At the r2SCAN meta-GGA level, Ti2AlB2 (space group P4/mbm) shows a number of electrons in occupied 3d states per Ti atom of 2.9, a Ti 3d-band center vs. EF (occupied states) of -2.54 eV, a number of electrons in occupied 3p states per Al atom of 2.1, an Al 3p-band center vs. EF (occupied states) of -4.37 eV, a number of electrons in occupied 2p states per B atom of 2.7 and a B 2p-band center vs. EF (occupied states) of -3.84 eV.